DFT results

1. Zr2NbPt9 in P4/mmm: r²SCAN site-projected magnetic moment of Nb 0.21 μB
2. Sr2O(SO4) in C2/m: r²SCAN (remark: elastically unstable) second-order elastic constant C11 82.4 GPa, second-order elastic constant C12 39.0 GPa, second-order elastic constant C13 21.9 GPa, second-order elastic constant C22 86.0 GPa, second-order elastic constant C23 14.6 GPa, second-order elastic constant C33 68.1 GPa